{"compound": "Mn2SbBi", "space_group": "P-6m2, No. 187", "method": "SevenNet-0 (machine-learned potential)", "volume of the unit cell (4 atoms) [Å³]": 87.29}
{"compound": "LuInCr2O8", "space_group": "P-3m1, No. 164", "method": "MS-PBEl", "conventional cell volume [Å³]": 216.3, "number of formula units Z": 1}
{"compound": "Pb3GeSn2", "space_group": "P3m1", "method": "SCAN", "volume of the unit cell [Å³]": 215.0, "number of formula units Z": 1}
{"compound": "BaMgZnGa2", "space_group": "I-4m2, No. 119", "method": "GGA-PBEsol", "conventional cell volume (10 atoms) [Å³]": 231.7, "volume per atom [Å³]": 23.17}
{"compound": "Heusler MgNi2Sn", "method": "DFT-LDA", "cell volume V (Z = 4) [Å³]": 219.8}
{"compound": "Mg2AsP7", "space_group": "P1, No. 1", "method": "r2SCAN+D3(BJ)", "unit cell volume [Å³]": 197.7, "number of formula units Z": 1, "volume per atom [Å³]": 19.77}
{"compound": "La3BiTe2", "space_group": "C2/m, No. 12", "method": "r²SCAN", "cell volume [Å³]": 421.8, "number of atoms in the cell": 12}
{"compound": "KCuO", "space_group": "I4_1/amd, No. 141", "method": "r²SCAN", "unit-cell volume (Z = 8) [Å³]": 516.7}
{"compound": "Sn5S2Br6", "space_group": "C2/m, No. 12", "method": "r2SCAN+rVV10", "volume of the conventional unit cell (Z = 2) [Å³]": 770.4}
{"compound": "scheelite-type yttrium chromate(V)", "method": "r²SCAN", "unit cell volume [Å³]": 281.5, "number of atoms in the cell": 24}
{"compound": "Rb2AgVS4", "space_group": "Fddd, No. 70", "method": "HSEsol", "conventional cell volume [Å³]": 1771, "number of formula units Z": 8}
{"compound": "CSi7", "space_group": "P-4m2, No. 115", "method": "GFN1-xTB (tight binding)", "unit cell volume [Å³]": 150.6, "number of atoms in the cell": 8}
{"compound": "BiGaO3", "space_group": "R3c", "method": "GGA-PBEsol", "unit-cell volume (hexagonal axes) [Å³]": 361.2, "number of formula units Z": 6}
{"compound": "GeSb2Se4", "space_group": "I-4m2", "method": "DFT-LDA", "unit cell volume [Å³]": 350.5, "number of formula units Z": 2}
{"compound": "Co2NiSn", "space_group": "P4/mmm", "method": "HSE", "remark": "doubtful: it relaxed to a cell whose proportions differ from the given one's by over 8%", "conventional cell volume (4 atoms) [Å³]": 54.11}
{"compound": "Ru2GeSn", "space_group": "P4/mmm, No. 123", "method": "GGA-PBEsol", "volume of the unit cell [Å³]": 59.66, "number of atoms in the cell": 4}
{"compound": "BiB4O6(OH)3", "space_group": "P-1, No. 2", "method": "r2SCAN+rVV10", "volume of the unit cell (Z = 2) [Å³]": 339.3, "volume per atom [Å³]": 9.980}
{"compound": "KRb3Li4Te4", "space_group": "I4mm, No. 107", "method": "HSE", "cell volume [Å³]": 764.9, "number of formula units Z": 2}
{"compound": "AcCd3N3", "space_group": "P6_3/mmc, No. 194", "method": "HSE", "conventional cell volume (Z = 2) [Å³]": 240.8, "volume per atom [Å³]": 17.20}
{"compound": "Sn3S2Se", "space_group": "P-3m1", "method": "r²SCAN", "unit cell volume [Å³]": 151.6, "number of atoms in the cell": 6}
{"compound": "CoNi3Si8", "space_group": "C2/m", "method": "GFN1-xTB (tight binding)", "unit cell volume [Å³]": 349.1, "number of formula units Z": 2, "volume per atom [Å³]": 14.54}
{"compound": "K5CuO4", "space_group": "C2/m, No. 12", "method": "PBEsol+U+D3(BJ)", "unit cell volume (20 atoms) [Å³]": 361.9}
{"compound": "wurtzite indium monophosphide", "method": "GGA-PBEsol", "cell volume V [Å³]": 101.5, "number of atoms in the cell": 4}
{"compound": "HNiOCl", "space_group": "P6_3mc, No. 186", "method": "GGA-PBEsol", "conventional cell volume (8 atoms) [Å³]": 94.98}